Computed values

We ran r2SCAN meta-GGA on SrY2InO [P4/mmm] and found that its absorptive part of the interband relative permittivity at 3 eV is 8.9 and its absorptive part of the interband relative permittivity at 5 eV is 4.9.

When CaMgCu2 [R-3m] is calculated with r2SCAN meta-GGA, the absorptive part of the interband relative permittivity at 3 eV is 3.6 and the absorptive part of the interband relative permittivity at 5 eV is 3.7.

When Y8Ru3Pt2 [Cmmm] is calculated with r2SCAN meta-GGA, the absorptive part of the interband relative permittivity at 0.5 eV is 56, the absorptive part of the interband relative permittivity at 0.75 eV is 40, the absorptive part of the interband relative permittivity at 1 eV is 30, the absorptive part of the interband relative permittivity at 1.25 eV is 25, the absorptive part of the interband relative permittivity at 1.5 eV is 17 and the absorptive part of the interband relative permittivity at 2 eV is 17.

We ran r2SCAN+rVV10 on LaMg2Bi2 [P-3m1] and found that its absorptive part of the interband relative permittivity at 0.5 eV is 5.2, its absorptive part of the interband relative permittivity at 0.75 eV is 11, its absorptive part of the interband relative permittivity at 1 eV is 6.9, its absorptive part of the interband relative permittivity at 1.25 eV is 3.8, its absorptive part of the interband relative permittivity at 1.5 eV is 4.6 and its absorptive part of the interband relative permittivity at 2 eV is 11.

When Ca3Ag3Ga8 [Immm] is calculated with r2SCAN meta-GGA, the absorptive part of the interband relative permittivity at 0.5 eV is 32, the absorptive part of the interband relative permittivity at 0.75 eV is 27, the absorptive part of the interband relative permittivity at 1 eV is 34, the absorptive part of the interband relative permittivity at 1.25 eV is 26, the absorptive part of the interband relative permittivity at 1.5 eV is 29 and the absorptive part of the interband relative permittivity at 2 eV is 29.

We ran r2SCAN meta-GGA on ScNiPtIn [F-43m] and found that its absorptive part of the interband relative permittivity at 3 eV is 8.9 and its absorptive part of the interband relative permittivity at 5 eV is 7.4.

When BaPuN2 [P63/mmc] is calculated with r2SCAN meta-GGA, the absorptive part of the interband relative permittivity at 0.5 eV is 4.2, the absorptive part of the interband relative permittivity at 0.75 eV is 5.6, the absorptive part of the interband relative permittivity at 1 eV is 5.7, the absorptive part of the interband relative permittivity at 1.25 eV is 6.6, the absorptive part of the interband relative permittivity at 1.5 eV is 7.0 and the absorptive part of the interband relative permittivity at 2 eV is 7.2.

We ran r2SCAN meta-GGA on MoIr3Al2 [P4/mmm] and found that its absorptive part of the interband relative permittivity at 0.5 eV is 35, its absorptive part of the interband relative permittivity at 0.75 eV is 21, its absorptive part of the interband relative permittivity at 1 eV is 18, its absorptive part of the interband relative permittivity at 1.25 eV is 19, its absorptive part of the interband relative permittivity at 1.5 eV is 20 and its absorptive part of the interband relative permittivity at 2 eV is 28.

When TiNiRhPt [Pmmm] is calculated with r2SCAN meta-GGA, the absorptive part of the interband relative permittivity at 0.5 eV is 14, the absorptive part of the interband relative permittivity at 0.75 eV is 22, the absorptive part of the interband relative permittivity at 1 eV is 29, the absorptive part of the interband relative permittivity at 1.25 eV is 34, the absorptive part of the interband relative permittivity at 1.5 eV is 39 and the absorptive part of the interband relative permittivity at 2 eV is 51.

We ran r2SCAN meta-GGA on La2Rh6GeB [Pmmn] and found that its absorptive part of the interband relative permittivity at 3 eV is 15 and its absorptive part of the interband relative permittivity at 5 eV is 8.2.

When YMgAg4 [C2/m] is calculated with r2SCAN meta-GGA, the absorptive part of the interband relative permittivity at 3 eV is 8.9 and the absorptive part of the interband relative permittivity at 5 eV is 4.9.

When TiVAl6 [P4/mmm] is calculated with r2SCAN meta-GGA, the absorptive part of the interband relative permittivity at 0.5 eV is 36, the absorptive part of the interband relative permittivity at 0.75 eV is 24, the absorptive part of the interband relative permittivity at 1 eV is 18, the absorptive part of the interband relative permittivity at 1.25 eV is 17, the absorptive part of the interband relative permittivity at 1.5 eV is 26 and the absorptive part of the interband relative permittivity at 2 eV is 24.

We ran r2SCAN+rVV10 on NbPt2Se3 [P21/m] and found that its absorptive part of the interband relative permittivity at 3 eV is 13 and its absorptive part of the interband relative permittivity at 5 eV is 7.8.

When Pd3In2As [Cmcm] is calculated with r2SCAN meta-GGA, the absorptive part of the interband relative permittivity at 0.5 eV is 85, the absorptive part of the interband relative permittivity at 0.75 eV is 61, the absorptive part of the interband relative permittivity at 1 eV is 39, the absorptive part of the interband relative permittivity at 1.25 eV is 28, the absorptive part of the interband relative permittivity at 1.5 eV is 22 and the absorptive part of the interband relative permittivity at 2 eV is 14.

When USbS [P4/nmm] is calculated with r2SCAN meta-GGA, the absorptive part of the interband relative permittivity at 3 eV is 8.5 and the absorptive part of the interband relative permittivity at 5 eV is 9.8.

When AgGa3Al [P63mc] is calculated with r2SCAN meta-GGA, the absorptive part of the interband relative permittivity at 0.5 eV is 189, the absorptive part of the interband relative permittivity at 0.75 eV is 190, the absorptive part of the interband relative permittivity at 1 eV is 103, the absorptive part of the interband relative permittivity at 1.25 eV is 64, the absorptive part of the interband relative permittivity at 1.5 eV is 41 and the absorptive part of the interband relative permittivity at 2 eV is 21.